Simulation summary

compound & symmetry & case & method & remark & result \\
\hline
rhombohedral Mg$_{2}$Zn$_{3}$S$_{4}$Te (11$\bar{2}$0) surface & R3m & 3.9 Å film & GGA-PBEsol & - & surface ionization energy 6.01 eV \\
SiP & R3m & sheet, 2 layers & rVV10 & - & surface ionization energy 5.54 eV \\
tetragonal BaZrN$_{2}$ (101) surface & P4/nmm & outermost layer Ba, subsurface N, from the bulk band edges & HSE & - & surface ionization energy 2.99 eV \\
tetragonal BaS$_{3}$ (001) surface & P$\bar{4}$2$_{1}$m & outermost layer 2 S, subsurface S, from the bulk band edges & r²SCAN+rVV10 & - & surface ionization energy 6.09 eV \\
orthorhombic Ca$_{2}$BN$_{2}$H (100) surface & Pnma & outermost layer Ca, subsurface H, from the bulk band edges & HSE & - & surface ionization energy 3.98 eV \\
rhombohedral Zr$_{2}$Ru$_{3}$Sb$_{2}$ (01$\bar{1}$5) surface & R3m & outermost layer Sb, subsurface Ru, from the bulk band edges & HSE & - & surface ionization energy 4.07 eV \\
monoclinic Tm(OH)$_{2}$Cl (10$\bar{1}$) surface & P2$_{1}$/m & outermost layer O, subsurface H, from the bulk band edges & r²SCAN+rVV10 & 4f levels left out & surface ionization energy 6.71 eV \\
orthorhombic Sr$_{2}$ZnO$_{3}$ (001) surface & Pnma & outermost layer Sr, subsurface O, from the bulk band edges & r²SCAN & - & surface ionization energy 3.75 eV \\
rhombohedral AcCuF$_{6}$ (11$\bar{2}$0) surface & R$\bar{3}$m & 7.1 Å film & HSE & - & surface ionization energy 10.66 eV \\
Ga$_{2}$SeS & - & 2D form & HSE & - & ionization energy 6.47 eV \\
EuMoO4F & P21/c & (010) surface, ending in O over O, from the bulk band edges & r²SCAN & - & surface ionization energy 8.88 eV \\
orthorhombic SrCa$_{3}$Te$_{4}$ (010) surface & Cmmm & outermost layer Ca$_{2}$Te$_{2}$, subsurface SrCaTe$_{2}$, from the bulk band edges & r²SCAN+rVV10 & - & surface ionization energy 4.88 eV \\
rhombohedral PbGeF$_{6}$ (11$\bar{2}$0) surface & R$\bar{3}$ & - & r²SCAN & - & surface ionization energy 9.71 eV \\
In$_{2}$Al$_{2}$S$_{3}$Se & - & 2D form & GGA-PBEsol & doubtful & ionization energy 6.27 eV \\
CuCdGaS3 & Cm & (010) surface, ending in CuCdGaS3 over CuCdGaS3, from the bulk band edges & HSE & - & surface ionization energy 5.62 eV \\
BaWN3 & C2/m & (010) surface, 7.7 Å film & GGA-PBEsol & - & surface ionization energy 2.96 eV \\